DFT results

We ran r²SCAN on Li2CoSnS4 [Pc] and found that its abs(m_spin) on Co (SOC) is 2.36 Bohr magnetons. When VIr3In2 [P4/mmm, No. 123] is calculated with r²SCAN, the abs(m_spin) on V (SOC) is 0.78 Bohr magnetons. We ran r²SCAN on MnAu4Zn3 [P4/mmm] and found that its abs(m_spin) on Mn (SOC) is 4.16 Bohr magnetons and its net spin magnetisation including spin-orbit coupling is 4.20 μB per formula unit. We ran r²SCAN on Ag3AmF7 [Cm] and found that its abs(m_spin) on Am (SOC) is 4.43 Bohr magnetons and its net spin magnetisation including spin-orbit coupling is 4.84 μB per formula unit. We ran r²SCAN+U+rVV10 on Cs2MnI6 [Fm-3m, No. 225] and found that its abs(m_spin) on Mn (SOC) is 4.19 Bohr magnetons and its net spin magnetisation including spin-orbit coupling is 3.41 μB per formula unit. When K3Sc2PaS6 [C2/m, No. 12] is calculated with r²SCAN, the abs(m_spin) on Sc (SOC) is 0.17 Bohr magnetons and the abs(m_spin) on Pa (SOC) is 0.90 Bohr magnetons. We ran r²SCAN+rVV10 on MnTaTe5 [Cmcm, No. 63] and found that its abs(m_spin) on Mn (SOC) is 3.56 Bohr magnetons. When NpSn2S4 [Cmmm, No. 65] is calculated with r²SCAN+rVV10, the abs(m_spin) on Np (SOC) is 2.82 Bohr magnetons. We ran r²SCAN+U+rVV10 on NaTlCuCl6 [C2] and found that its abs(m_spin) on Cu (SOC) is 0.61 Bohr magnetons. When Tl2U3OsO12 [Cm, No. 8] is calculated with r²SCAN, the abs(m_spin) on Os (SOC) is 1.17 Bohr magnetons. When KPuTiO5 [C2/c, No. 15] is calculated with r²SCAN, the abs(m_spin) on Pu (SOC) is 2.51 Bohr magnetons and the net spin magnetisation including spin-orbit coupling is 2.84 μB per formula unit. When SrCuAtO6 [P312, No. 149] is calculated with r²SCAN, the abs(m_spin) on Cu (SOC) is 1.01 Bohr magnetons and the abs(m_spin) on O (SOC) is 0.15 Bohr magnetons. When BiGaTi2S6 [P21/m, No. 11] is calculated with r²SCAN, the abs(m_spin) on Ti (SOC) is 0.73 Bohr magnetons and the net spin magnetisation including spin-orbit coupling is 1.98 μB per formula unit. When K2TlCuBr5 [Cmc21, No. 36] is calculated with r²SCAN+U+rVV10, the abs(m_spin) on Tl (SOC) is 0.19 Bohr magnetons. When RbPuO3Cl [P21/m, No. 11] is calculated with r²SCAN, the abs(m_spin) on Pu (SOC) is 1.48 Bohr magnetons. We ran r²SCAN on V2FePt3 [Cmmm] and found that its abs(m_spin) on V (SOC) is 1.74 Bohr magnetons and its abs(m_spin) on Fe (SOC) is 3.13 Bohr magnetons.